[PBEsol+U] orthorhombic Cd₂HgS₂Se in Imm2, #44: unit cell volume = 314.0 Å³, number of formula units Z = 2
[DFT-PBEsol] In2TiF6 in P-3m1: unit cell volume (9 atoms) = 142.4 Å³
[DFT-r2SCAN] monoclinic intermetallic Ta₂V₄FeIr in Pm, #6: unit cell volume (8 atoms) = 113.5 Å³, volume per atom = 14.19 Å³
[HSE06+D3] beta-copper(I) iodide in P3̄m1, #164: unit cell volume (Z = 2) = 101.2 Å³, volume per atom = 25.30 Å³
[PET-OMat-S (machine-learned potential)] tetragonal strontium manganese ruthenium phosphide SrMnRuP₂ in I4̄m2, #119 (remark: not the ground state): unit cell volume = 180.8 Å³, number of atoms in the cell = 10
[AM05] Zr2PdAl3 in R-3m: unit cell volume (hexagonal axes, Z = 3) = 306.6 Å³
[DFT-r2SCAN] cubic intermetallic MoMg₆ in Fm3̄m, #225: unit cell volume = 614.2 Å³, number of atoms in the cell = 28, volume per atom = 21.94 Å³
[DFT-HSE06] orthorhombic ordered HgS₀.₇₅Te₀.₂₅ in Amm2, #38: unit cell volume = 453.2 Å³, number of atoms in the cell = 16
[DFT-PBEsol] rhombohedral ordered LuTe₀.₅S₀.₅ in R3̄m, #166: unit cell volume (hexagonal axes) = 268.0 Å³, number of atoms in the cell = 12
[PET-OMat-S (machine-learned potential)] trigonal titanium molybdenum nitride TiMoN₂ in P3̄m1, #164: unit cell volume (Z = 1) = 39.67 Å³
[DFT-HSE06] Hf2N2Po in Immm: unit cell volume (Z = 2) = 197.6 Å³
[DFT-r2SCAN] rhombohedral sodium lithium gold carbide Na₂LiAu₃C₆ in R32, #155: unit cell volume (hexagonal axes, 36 atoms) = 692.7 Å³, volume per atom = 19.24 Å³
[TM] Ga3NSb2 in I-4m2: unit cell volume = 258.9 Å³, number of atoms in the cell = 12, volume per atom = 21.57 Å³
[AM05] cubic intermetallic SrAg₄Sn in F4̄3m, #216: unit cell volume (24 atoms) = 501.6 Å³, volume per atom = 20.90 Å³
[DFT-PBEsol] rhombohedral intermetallic Sc₂Pd₄ZnIn in R3̄m, #166: unit cell volume (hexagonal axes) = 390.6 Å³, number of atoms in the cell = 24
[r²SCAN+rVV10] monoclinic molybdenum platinum selenide MoPt₂Se₆ in C2/m, #12: unit cell volume = 388.4 Å³, number of formula units Z = 2
[DFT-r2SCAN] Y2Ir2Ge in C2/c: unit cell volume (20 atoms) = 402.0 Å³
[SevenNet-l3i5 (machine-learned potential)] orthorhombic intermetallic TaRuCu₂ in Pmmn, #59: unit cell volume = 110.9 Å³, number of formula units Z = 2
[DFT-PBEsol] cubic potassium copper bismuth iodide K₂CuBiI₆ in Fm3̄m, #225: unit cell volume (40 atoms) = 1623 Å³, volume per atom = 40.57 Å³
[DFT-PBEsol] orthorhombic intermetallic Zr₂TiCo₃Cu₆ in Fmmm, #69: unit cell volume = 611.5 Å³, number of atoms in the cell = 48
[DFT-HSE06] tetragonal SmBi₃O₄Cl₄ in P4mm, #99: unit cell volume = 226.6 Å³, number of formula units Z = 1
[DFT-PBEsol] Cd3Si8C8 in P3m1: unit cell volume = 681.7 Å³, number of formula units Z = 3, volume per atom = 11.96 Å³
[DFT-r2SCAN] HfTi6Mn8Al in Pm-3m: unit cell volume (Z = 1) = 238.4 Å³
[MACE-MPA-0 (machine-learned potential)] rhombohedral magnesium zinc tin oxide MgZnSn₂O₆ in R3, #146: unit cell volume (hexagonal axes, 30 atoms) = 353.8 Å³